* Mg₂NiSi(101̄0) (space group P6₃/mmc, No. 194), 3.5 Å thick film: PBEsol+DMFT electronic specific-heat coefficient γ 4.732 mJ/(mol K²)
* Hf₄FeCuP₂ (space group Pm, No. 6), uniaxial [001] strain of +3%: PBEsol+DMFT electronic specific-heat coefficient γ 13.704 mJ/(mol K²)
* CoAg (space group R3̄m, No. 166), under biaxial strain of -0.8% in the (0001) plane: PBEsol+DMFT electronic specific-heat coefficient γ 87.08 mJ/(mol K²)
* Nb₄Ta₃Mo₂ (space group P3̄m1, No. 164): PBEsol+DMFT electronic specific-heat coefficient γ 20.781 mJ/(mol K²)